Simulation summary

Compound & Symmetry & Method & Phonon mean free path at 50% cumulative lattice thermal conductivity at 300 K (BTE, r2SCAN+U) [nm] & 4-phonon to total scattering rate ratio τ_4ph⁻¹/τ_tot⁻¹ for heat-carrying modes (phonon BTE, r2SCAN+U, 300 K) [%] \\
\hline
PtVO₃ & #2 & r2SCAN+U & 67.8 & 5.7 \\